Simulation summary

At the r2SCAN meta-GGA level, Tb<sub>2</sub>ZrS<sub>5</sub> (space group Pnma) shows an average volume per atom of 20 Å³ per atom.

At the r2SCAN+rVV10 level, the CaNiCo<sub>2</sub>O<sub>6</sub>(10-14) surface (space group R-3) (spin-restricted) shows a surface energy per unit area of 1.9 J/m^2.

According to r2SCAN with HSE06 band edges, the TiZn/a-Al<sub>2</sub>O<sub>3</sub> interface (remark: a learned potential made the glass; doubtful) has a p-type barrier height of 4.578 eV.

At the WC level, Ga<sub>3</sub>SbAs<sub>2</sub> (space group I-4m2) shows an average volume per atom of 25 Å³ per atom.

According to r2SCAN meta-GGA, RbBeUS<sub>4</sub> (space group P2<sub>1</sub>/m) has a formation enthalpy of -1.5 eV per atom.

At the r2SCAN meta-GGA level, Ca<sub>6</sub>PdZn<sub>2</sub> (space group Immm) shows a spontaneous magnetization of 0.004 T and a P(E<sub>F</sub>) of -8 %.

According to r2SCAN+rVV10, Ga<sub>2</sub>AsSb (space group P3m1) (2 GPa) has an average volume per atom of 25 Å³ per atom.

According to r2SCAN+U+rVV10, Ag<sub>2</sub>CoI<sub>4</sub> (space group I-42m) has an electron eff. mass (ab plane) of 8.9 m₀.

At the r2SCAN meta-GGA level, KRbNaInF<sub>6</sub> (space group F-43m) (remark: doubtful: the cell and its end members may not have kept one structure) shows a mixing enthalpy with respect to Fm-3m Rb<sub>2</sub>NaInF<sub>6</sub> and Fm-3m K<sub>2</sub>NaInF<sub>6</sub> of 0.980 meV per atom.

At the rVV10 level, Te<sub>4</sub>Bi<sub>3</sub>AsSe<sub>2</sub> (space group Cm) shows a formation enthalpy of -0.2 eV per atom.

At the r2SCAN meta-GGA level, the Ca<sub>3</sub>Ga<sub>3</sub>Al<sub>2</sub>(001) surface (space group Cmcm) (Ca-terminated, with Al beneath and, on the other side, CaGa-terminated, with Ca beneath) shows an averaged surface energy E<sub>surf</sub> of 0.88 J/m^2 and a directionally averaged mean tensile surface stress f of 0.5 N/m.

At the r2SCAN meta-GGA level, SrLaON (space group Pmma) shows a magnitude of C<sub>Q</sub>(La) of 57.5 MHz, a maximum lanthanum nuclear quadrupole resonance (NQR) frequency of 11.8 MHz, a zz component of the O electric-field-gradient tensor in its principal axis system of -0.53 ×10²¹ V/m², an oxygen electric field gradient (EFG) asymmetry parameter of 0.74, a magnitude of C<sub>Q</sub>(O) of 0.329 MHz and a maximum oxygen nuclear quadrupole resonance (NQR) frequency of 0.091 MHz.

According to r2SCAN+rVV10, a-Ge<sub>2</sub>Te<sub>3</sub>Se<sub>5</sub> (remark: a learned potential made the glass) has a c<sub>v</sub> (harmonic, 100 K) of 0.196 J g⁻¹ K⁻¹, a c<sub>v</sub> (harmonic, 150 K) of 0.229 J g⁻¹ K⁻¹, a c<sub>v</sub> (harmonic, 200 K) of 0.244 J g⁻¹ K⁻¹, a c<sub>v</sub> (harmonic, 250 K) of 0.253 J g⁻¹ K⁻¹, a c<sub>v</sub> (harmonic, 300 K) of 0.258 J g⁻¹ K⁻¹ and a c<sub>v</sub> (harmonic, 400 K) of 0.263 J g⁻¹ K⁻¹.

According to r2SCAN+rVV10, Mg<sub>2</sub>HgCdS<sub>4</sub> (space group Pc) has a density of 4.27 g cm⁻³, an energy above the lowest-energy combination of other phases of 40 meV per atom and a cohesive energy of the solid of 3.32 eV per atom.

At the r2SCAN meta-GGA level, WMn<sub>2</sub>Ni<sub>9</sub> (space group P4/mmm) shows an average QTAIM atomic volume of W of 13.3 Å3, an average QTAIM atomic volume of Mn of 10.2 Å3 and an average QTAIM atomic volume of Ni of 11.4 Å3.

At the r2SCAN meta-GGA level, Ca<sub>4</sub>ZnAl (space group P4/mmm) shows a calcium 3d density of states at the Fermi energy per eV per calcium atom of 0.64, a zinc 3d density of states at the Fermi energy per eV per zinc atom of 0.008 and an aluminum 3p density of states at the Fermi energy per eV per aluminum atom of 0.58.